First-principles data

We ran PET-OMat-S (machine-learned potential) on Y2C [R-3m] and found that its unit cell volume (hexagonal axes, Z = 3) is 206.1 Å³.

We ran DFT (PBEsol) on trigonal ordered Si0.3125Ge0.6875 [No. 156] and found that its cell volume V is 348.3 Å³ and its number of atoms in the cell is 16.

When orthorhombic La3Pt4Si4 [No. 71] is calculated with r2SCAN meta-GGA, the volume of the unit cell (Z = 2) is 449.5 Å³.

We ran GFN1-xTB (tight binding) on hexagonal InP [No. 187] and found that its volume of the conventional unit cell is 41.61 Å³ and its number of atoms in the cell is 2.

We ran r2SCAN+D3(BJ) on monoclinic LaScO4 [No. 8] and found that its volume of the conventional unit cell is 154.4 Å³ and its number of formula units Z is 2.

We ran r2SCAN meta-GGA on tetragonal Mn2Rh5GeB2 [No. 127] and found that its unit-cell volume is 250.0 Å³ and its number of atoms in the cell is 20.

When monoclinic RbNaCuP [No. 11] is calculated with MACE-MPA-0 (machine-learned potential), the cell volume V is 215.8 Å³ and the number of formula units Z is 2.

We ran r2SCAN meta-GGA on tetragonal CrCo2InC [No. 123] and found that its unit cell volume (5 atoms) is 59.00 Å³.

We ran DFT (PBEsol) on cubic YPd2Sn [No. 225] and found that its unit cell volume (Z = 4) is 300.0 Å³ and its volume per atom is 18.75 Å³.

We ran rVV10 on tetragonal Se [No. 136] and found that its cell volume V (4 atoms) is 113.9 Å³.

We ran r2SCAN meta-GGA on tetragonal YGa2AlN4 [No. 82] and found that its volume of the conventional unit cell is 201.5 Å³ and its number of formula units Z is 2.

We ran DFT (PBE) on monoclinic Zr2Si3O10 [No. 5] (remark: doubtful: it relaxed to a cell whose proportions differ from the given one's by over 8%) and found that its unit cell volume (Z = 2) is 837.2 Å³.